First-principles data

[r2SCAN+rVV10] Cs3BN2 (Immm): unit cell volume = 298.3 Å³, number of atoms in the cell = 12, volume per atom = 24.86 Å³
[r2SCAN+rVV10] ScBO (P-3m1, #164): unit cell volume = 71.34 Å³, number of atoms in the cell = 6